Simulation summary

When Ni14AlSi (nickel aluminum silicide) (space group P4/mmm, #123) is calculated with r²SCAN, the formation energy relative to the convex hull is 32 meV/atom, the E_coh per atom is 4.77 eV atom⁻¹, the N(EF) is 1.17 per eV per atom, the γ_bare is 44.0 mJ/(mol K²) and the crystal density is 8.56 g/cm^3.
When the Ag-Zn compound Ag7Zn3 (space group C2/m, #12) is calculated with r²SCAN, the formation energy relative to the convex hull is 17 meV/atom, the E_coh per atom is 2.47 eV atom⁻¹, the N(EF) is 0.27 per eV per atom, the γ_bare is 6.3 mJ/(mol K²) and the crystal density is 9.69 g/cm^3.
We ran r²SCAN on amorphous Ta62Si38 (remark: a learned potential made the glass) and found that its N(EF) is 0.47 per eV per atom and its Sommerfeld constant from the bare density of states is 1.3 ×10⁻⁴ k_B/K per atom.
We ran r²SCAN on Pd6As (palladium arsenide) (space group P4/mmm, #123) and found that its formation energy relative to the convex hull is 9 meV/atom, its E_coh per atom is 4.15 eV atom⁻¹, its N(EF) is 0.57 per eV per atom, its γ_bare is 9.45 mJ/(mol K²) and its crystal density is 10.84 g/cm^3.
When the Mg-Nb-Pd compound MgNbPd2 (space group P4/mmm, #123) is calculated with r²SCAN, the formation energy relative to the convex hull is 40 meV/atom, the E_coh per atom is 4.57 eV atom⁻¹, the N(EF) is 0.45 per eV per atom, the γ_bare is 4.28 mJ/(mol K²) and the crystal density is 8.66 g/cm^3.
When CaNbF6 (calcium niobium fluoride) (space group C2/m, #12) is calculated with r²SCAN, the isochoric heat capacity CV at T = 50 K is 51.2 J/(mol K), the isochoric heat capacity CV at T = 100 K is 102.4 J/(mol K), the isochoric heat capacity CV at T = 200 K is 152.8 J/(mol K), the isochoric heat capacity CV at T = 298 K is 172.8 J/(mol K), the isochoric heat capacity CV at T = 600 K is 192.0 J/(mol K) and the isochoric heat capacity CV at T = 1000 K is 196.8 J/(mol K).
When Na3Ag3W2O6F6 (space group R-3, #148) is calculated with r²SCAN, the isochoric heat capacity CV at T = 50 K is 130 J/(mol K), the isochoric heat capacity CV at T = 100 K is 242 J/(mol K), the isochoric heat capacity CV at T = 200 K is 364 J/(mol K), the isochoric heat capacity CV at T = 298 K is 418 J/(mol K), the isochoric heat capacity CV at T = 600 K is 472 J/(mol K) and the isochoric heat capacity CV at T = 1000 K is 488 J/(mol K).
We ran r2SCAN+U on PrCrTeO6 (space group P-31c) and found that its isochoric heat capacity CV at T = 50 K is 25.2 J/(mol K), its isochoric heat capacity CV at T = 100 K is 63.0 J/(mol K), its isochoric heat capacity CV at T = 200 K is 126.0 J/(mol K), its isochoric heat capacity CV at T = 298 K is 164.7 J/(mol K), its isochoric heat capacity CV at T = 600 K is 206.1 J/(mol K) and its isochoric heat capacity CV at T = 1000 K is 216.9 J/(mol K).
When amorphous Si0.66Zr0.22Al0.12OxNy (N/(N+O) = 0.66) is calculated with r2SCAN+rVV10 (remark: a learned potential made the glass), the vibrational entropy (300 K) is 1.55 k_B per atom and the phonon zero-point energy is 98.8 meV/atom.
We ran PBEsol+DMFT on VSn3S2Se6 (space group P3m1, #156) and found that its Sommerfeld coefficient γ is 84.47 mJ/(mol K²).
We ran PBEsol+DMFT on the Co-Cu-Bi compound CoCuBi (space group F-43m, #216) and found that its Sommerfeld coefficient γ is 35.55 mJ/(mol K²).
We ran PBEsol+DMFT on the (101) face of Co-Pd-Al compound CoPd2Al3 (space group P4/mmm, #123) (t_film = 11.1 Å) and found that its Sommerfeld coefficient γ is 8.232 mJ/(mol K²).
When GaSiTe (space group R-3m, #166) is calculated with r2SCAN+rVV10, the isochoric heat capacity CV at T = 50 K is 22.8 J/(mol K), the isochoric heat capacity CV at T = 100 K is 42.9 J/(mol K), the isochoric heat capacity CV at T = 200 K is 61.2 J/(mol K), the isochoric heat capacity CV at T = 298 K is 67.8 J/(mol K), the isochoric heat capacity CV at T = 600 K is 72.9 J/(mol K) and the isochoric heat capacity CV at T = 1000 K is 74.1 J/(mol K).
We ran r²SCAN on CuMnSbS4 (space group Imma, #74) and found that its isochoric heat capacity CV at T = 50 K is 43.4 J/(mol K), its isochoric heat capacity CV at T = 100 K is 100.8 J/(mol K), its isochoric heat capacity CV at T = 200 K is 148.4 J/(mol K), its isochoric heat capacity CV at T = 298 K is 161.7 J/(mol K), its isochoric heat capacity CV at T = 600 K is 171.5 J/(mol K) and its isochoric heat capacity CV at T = 1000 K is 173.6 J/(mol K).
We ran r²SCAN on the Sc-Ni-Ga compound Sc2Ni2Ga3 (space group C2/m, #12) and found that its formation energy relative to the convex hull is 50 meV/atom, its E_coh per atom is 4.33 eV atom⁻¹, its N(EF) is 0.72 per eV per atom, its γ_bare is 11.90 mJ/(mol K²) and its crystal density is 6.37 g/cm^3.
We ran r2SCAN+U on Ba2NiRuO6 (barium nickel ruthenium oxide) (space group P63/mmc, #194) and found that its formation energy relative to the convex hull is 55 meV/atom, its N(EF) is 0.30 per eV per atom, its γ_bare is 7.0 mJ/(mol K²) and its crystal density is 6.62 g/cm^3.